First-principles data

Compound; Symmetry; Method; Result
Sc₃Rh₂Si₃; Cmcm; r2SCAN; "bare intraband plasma frequency ħω_p 2.37 eV; lowest principal unscreened plasma frequency 1.84 eV; lowest plasmon energy 17.52 eV; percentage of solar radiation absorbed by an opaque slab 49 %; VLT (10 nm film) 30 %; hyperbolic bandwidth 0.00 eV"
BaCuZnGa; R3m; r2SCAN; "bare intraband plasma frequency ħω_p 4.50 eV; lowest principal unscreened plasma frequency 3.00 eV; lowest plasmon energy 10.08 eV; Q_LSP (−ε′/ε″) at 633 nm 0.43; percentage of solar radiation absorbed by an opaque slab 42 %; VLT (10 nm film) 42 %"
Mg₂AgGa; P4/mmm; r2SCAN; "bare intraband plasma frequency ħω_p 8.22 eV; lowest plasmon energy 11.60 eV; Q_LSP (−ε′/ε″) at 633 nm 2.1; percentage of solar radiation absorbed by an opaque slab 17 %; VLT (10 nm film) 28 %; hyperbolic bandwidth 0.00 eV"
W₅Rh₆Pt; Immm; r2SCAN; "bare intraband plasma frequency ħω_p 3.89 eV; lowest principal unscreened plasma frequency 2.93 eV; Q_LSP (−ε′/ε″) at 633 nm 0.12; percentage of solar radiation absorbed by an opaque slab 33 %; VLT (10 nm film) 11 %; hyperbolic bandwidth 0.00 eV"
BaSr₃Mg₈; P3m1; r2SCAN; "bare intraband plasma frequency ħω_p 3.15 eV; lowest principal unscreened plasma frequency 2.55 eV; lowest plasmon energy 9.23 eV; Q_LSP (−ε′/ε″) at 633 nm 1.8; percentage of solar radiation absorbed by an opaque slab 26 %; VLT (10 nm film) 45 %"
Tb2BiO2; I4/mmm; r2SCAN; "bare intraband plasma frequency ħω_p 4.76 eV; lowest principal unscreened plasma frequency 0.26 eV; lowest plasmon energy 2.31 eV; width of the transparent window on the high-energy side of the plasmon 0.43 eV; percentage of solar radiation absorbed by an opaque slab 46 %"
MgTi3N; Cmcm; r2SCAN; "bare intraband plasma frequency ħω_p 2.69 eV; lowest principal unscreened plasma frequency 2.04 eV; lowest plasmon energy 14.54 eV; Q_LSP (−ε′/ε″) at 633 nm 0.07; percentage of solar radiation absorbed by an opaque slab 45 %; VLT (10 nm film) 26 %"
Sc4SnBiN2; P-6m2; r2SCAN; "bare intraband plasma frequency ħω_p 4.36 eV; lowest principal unscreened plasma frequency 1.86 eV; lowest plasmon energy 13.65 eV; Q_LSP (−ε′/ε″) at 633 nm 0.10; percentage of solar radiation absorbed by an opaque slab 42 %"
Ta6Zn7; R-3m; r2SCAN; "bare intraband plasma frequency ħω_p 2.46 eV; lowest principal unscreened plasma frequency 2.14 eV; lowest plasmon energy 18.36 eV; Q_LSP (−ε′/ε″) at 633 nm 0.04; percentage of solar radiation absorbed by an opaque slab 42 %; VLT (10 nm film) 23 %"
CaRh₆SiSb₃; P6̄m2; r2SCAN; "bare intraband plasma frequency ħω_p 3.06 eV; lowest principal unscreened plasma frequency 2.94 eV; lowest plasmon energy 19.24 eV; percentage of solar radiation absorbed by an opaque slab 47 %; VLT (10 nm film) 23 %; hyperbolic bandwidth 0.00 eV"
CuCo₅S₈; F4̄3m; r2SCAN; "bare intraband plasma frequency ħω_p 1.77 eV; lowest plasmon energy 22.13 eV; percentage of solar radiation absorbed by an opaque slab 58 %; VLT (10 nm film) 31 %; interband ε2 averaged over 800–2500 nm 17"
Ti₃TaN; Pm3̄m; r2SCAN; "bare intraband plasma frequency ħω_p 4.38 eV; lowest plasmon energy 11.95 eV; Q_LSP (−ε′/ε″) at 633 nm 0.02; percentage of solar radiation absorbed by an opaque slab 42 %; VLT (10 nm film) 20 %; interband ε2 averaged over 800–2500 nm 34"
Mg₂Pd₂Pt₄B; I4/mmm; r2SCAN; "bare intraband plasma frequency ħω_p 3.96 eV; lowest principal unscreened plasma frequency 3.70 eV; lowest plasmon energy 22.51 eV; Q_LSP (−ε′/ε″) at 633 nm 0.41; percentage of solar radiation absorbed by an opaque slab 38 %; VLT (10 nm film) 21 %"
Nb₂CuZn; P4/mmm; r2SCAN; "bare intraband plasma frequency ħω_p 6.12 eV; lowest principal unscreened plasma frequency 4.27 eV; lowest plasmon energy 16.03 eV; percentage of solar radiation absorbed by an opaque slab 38 %; VLT (10 nm film) 21 %; hyperbolic bandwidth 0.00 eV"
TiNb₄Mn₅; P4/mmm; r2SCAN; "bare intraband plasma frequency ħω_p 4.76 eV; lowest principal unscreened plasma frequency 4.39 eV; lowest plasmon energy 11.05 eV; percentage of solar radiation absorbed by an opaque slab 40 %; VLT (10 nm film) 8 %; hyperbolic bandwidth 0.00 eV"
Ce₃GaBr₃; Pm3̄m; r2SCAN+rVV10; "bare intraband plasma frequency ħω_p 1.78 eV; lowest plasmon energy 11.30 eV; Q_LSP (−ε′/ε″) at 633 nm 0.06; percentage of solar radiation absorbed by an opaque slab 61 %; VLT (10 nm film) 53 %; interband ε2 averaged over 800–2500 nm 14"
BaCa₂Zn; I4/mmm; r2SCAN; "bare intraband plasma frequency ħω_p 2.36 eV; lowest plasmon energy 8.45 eV; Q_LSP (−ε′/ε″) at 633 nm 1.3; percentage of solar radiation absorbed by an opaque slab 35 %; VLT (10 nm film) 55 %; hyperbolic bandwidth 0.00 eV"
Fe3Ge; Pmmn; r2SCAN; "bare intraband plasma frequency ħω_p 5.12 eV; lowest principal unscreened plasma frequency 4.70 eV; lowest plasmon energy 18.97 eV; Q_LSP (−ε′/ε″) at 633 nm 0.12; percentage of solar radiation absorbed by an opaque slab 38 %; VLT (10 nm film) 25 %"
Mg₃CuZn₂; Cmmm; r2SCAN; "bare intraband plasma frequency ħω_p 8.20 eV; lowest principal unscreened plasma frequency 8.02 eV; lowest plasmon energy 12.25 eV; Q_LSP (−ε′/ε″) at 633 nm 2.4; percentage of solar radiation absorbed by an opaque slab 15 %; VLT (10 nm film) 22 %"
Ca3AuIn3Sn2; P-62m; r2SCAN; "bare intraband plasma frequency ħω_p 2.95 eV; lowest principal unscreened plasma frequency 2.82 eV; lowest plasmon energy 11.67 eV; Q_LSP (−ε′/ε″) at 633 nm 0.10; percentage of solar radiation absorbed by an opaque slab 40 %; VLT (10 nm film) 16 %"
CaMgPt2Si2; P-3m1; r2SCAN; "bare intraband plasma frequency ħω_p 5.95 eV; lowest principal unscreened plasma frequency 2.63 eV; lowest plasmon energy 16.05 eV; Q_LSP (−ε′/ε″) at 633 nm 0.53; percentage of solar radiation absorbed by an opaque slab 39 %"
Y₆P₃SeS₂; C2/m; r2SCAN; "bare intraband plasma frequency ħω_p 4.66 eV; lowest principal unscreened plasma frequency 4.20 eV; lowest plasmon energy 1.84 eV; width of the transparent window on the high-energy side of the plasmon 0.43 eV; percentage of solar radiation absorbed by an opaque slab 50 %; VLT (10 nm film) 83 %"
YRuRhGe₂; I4̄m2; r2SCAN; "bare intraband plasma frequency ħω_p 4.74 eV; lowest principal unscreened plasma frequency 3.98 eV; lowest plasmon energy 15.29 eV; percentage of solar radiation absorbed by an opaque slab 48 %; VLT (10 nm film) 30 %; hyperbolic bandwidth 0.00 eV"
BaSr2Pd9; R-3m; r2SCAN; "bare intraband plasma frequency ħω_p 2.69 eV; lowest principal unscreened plasma frequency 2.00 eV; lowest plasmon energy 8.48 eV; percentage of solar radiation absorbed by an opaque slab 44 %; VLT (10 nm film) 25 %; hyperbolic bandwidth 0.00 eV"